Simulation summary

BaNdGaO4 (space group P212121), Ga on Nd's site by r²SCAN with HSE06 band edges (remark: 4f levels left out) => transition level above valence band (+1/0) 0.92 eV, transition level below conduction band (+1/0) 4.55 eV
KSi2P3 (space group C2/c), Si on P's site, site 8f at 0.13 0.19 0.32 by DFT-HSE06 => transition level above valence band (+1/0) 0.29 eV, transition level below conduction band (+1/0) 1.39 eV, transition level above valence band (0/-1) 0.99 eV, transition level below conduction band (0/-1) 0.69 eV
Ti2MoCd (space group P4/mmm) by DFT-r2SCAN => density 7.33 g/cm³, energy above competing phases -24 meV/atom, cohesive energy 4.15 eV/atom, states at Fermi level 0.82 per eV per atom
cubic Sc2O3 (space group Ia-3), Mg on Sc's site next to N on O's site by DFT-HSE06 (remark: Mg_Sc–N_O(+4) can rearrange into a lower defect; the host may rearrange around Mg_Sc–N_O(+4); shallow levels aren't counted) => highest stable charge 4 e
BIr4Sc (space group P6/mmm) by DFT-r2SCAN => plasma frequency 3.55 eV, rms Fermi velocity 3.27 ×10⁵ m/s, resistivity times mean free path 14.1 ×10⁻¹⁶ Ω m², lowest plasma frequency 3.20 eV, highest plasma frequency 4.16 eV, resistivity times mean free path along best axis 10.2 ×10⁻¹⁶ Ω m²
Ga2Ni6Sm3 (space group Im-3m) by DFT-r2SCAN => plasma frequency 2.07 eV, rms Fermi velocity 1.89 ×10⁵ m/s, resistivity times mean free path 24.1 ×10⁻¹⁶ Ω m²
TmPt2B (space group P6222), (10-11) surface by DFT-r2SCAN => surface energy 1.92 J/m2
Rb2S2Se (space group Cmc2_1) by r²SCAN+rVV10 => volume 30.2 Å³/atom
BaClN3 (space group P2_1/m) by DFT-r2SCAN => nearest neighbours (N–N) 1.17 Å, nearest neighbours (Ba–N) 2.96 Å, nearest neighbours (Ba–Cl) 3.13 Å
B2 PuTe by r²SCAN+rVV10 => interband ε2 (3 eV) 7.8, interband ε2 (5 eV) 14
Al7Cu5La (space group Imm2) by DFT-r2SCAN => colour CIELAB (L*) 83, colour CIELAB (a*) 0.00, colour CIELAB (b*) -1, colour CIELAB (C*) 1
AgCrZr2 (space group P4mm) by DFT-r2SCAN => energy of formation 0.05 eV/atom
O7TaV3 (space group P1) by r²SCAN+U => theoretical band gap 1.05 eV
O2ScSeY (space group P2_1/m) by DFT-r2SCAN => bulk over shear modulus 2.12, longitudinal sound speed 5.54 km/s, transverse sound speed 2.98 km/s, mean sound speed 3.33 km/s, Debye temperature 384 K, minimum lattice thermal conductivity 0.96 W/(m K)
CuKO (space group I4/mmm) by DFT-r2SCAN => bulk over shear modulus 2.32, longitudinal sound speed 4.08 km/s, transverse sound speed 2.13 km/s, mean sound speed 2.39 km/s, Debye temperature 264 K, minimum lattice thermal conductivity 0.64 W/(m K)
Be3NbPt4 (space group P4/mmm) by DFT-r2SCAN => mean Bader basin volume (Nb) 13.4 Å³, mean Bader basin volume (Pt) 20.2 Å³, mean Bader basin volume (Be) 1.9 Å³
O7TeY3 (space group Cmcm) by DFT-r2SCAN => nearest neighbours (Te–O) 2.03 Å, nearest neighbours (Y–O) 2.20 Å
Ac2RhSi3 (space group Fmmm) by DFT-r2SCAN => field gradient Vzz (Rh) 17.0 ×10²¹ V/m², field gradient's asymmetry (Rh) 0.07
Ag3Mg2 (space group C2/m) by DFT-r2SCAN => permittivity at 633 nm (ε1) -9.7, permittivity at 633 nm (ε2) 7.5
BaLaCuRuO6 (space group P1) by DFT-HSE06 => theoretical band gap 2.49 eV
C10H6I2 (space group Cc) by DFT-HSE06 => theoretical band gap 2.06 eV
HfZr3C2Sb2 (space group P3m1) by DFT-r2SCAN => states at the Fermi level 0.48 per eV per atom
O6Si2SrV (space group C2/c) by r²SCAN+U shifted to the HSE06 gap => refractive index at 589 nm (at 18° from a) 1.75, refractive index at 589 nm (along b) 1.77, refractive index at 589 nm (at 32° from c) 1.78
Nb3HC2O (space group P-3m1), (0001) facet by DFT-r2SCAN => work function 6.61 eV
Cs2CuF6Tl (space group I4/mmm) by r²SCAN+U => net moment 0.00 μB/atom
CsGdMgTe3 (space group Cmcm) by r²SCAN+rVV10 => nearest neighbours (Mg–Te) 2.75 Å, nearest neighbours (Gd–Te) 3.13 Å, nearest neighbours (Cs–Te) 3.82 Å
BiCu2GaSe4 (space group I-42m) by r²SCAN shifted to the HSE06 gap+SOC => theoretical onset above band gap 0.75 eV, onset of direct absorption at 10 per μm 1.62 eV, direct absorption at 589 nm 24 per μm, efficiency of an ideal solar cell 0.5 μm thick by direct absorption 8.8 %
AlNi12Zr3 (space group P4/mmm) by DFT-r2SCAN => resistivity times mean free path along worst axis 66.5 ×10⁻¹⁶ Ω m², spin polarisation of current 14 %
Fe6CN2 (space group P-31m), at 15 GPa by DFT-PBEsol => volume 8.6 Å³/atom
1T-Se2V (space group P-3m1), +3% shear strain between [1-100] and [11-20] by r²SCAN+D3(BJ) (remark: without LO-TO splitting) => top optical phonon 316 cm-1
CsFeO8S2 (space group P-3) by r²SCAN+U => bulk over shear modulus 1.27, longitudinal sound speed 4.17 km/s, transverse sound speed 2.58 km/s, mean sound speed 2.85 km/s, Debye temperature 341 K, minimum lattice thermal conductivity 0.84 W/(m K)
Ag2I8InPa (space group P-1) by r²SCAN+rVV10 => volume 40.1 Å³/atom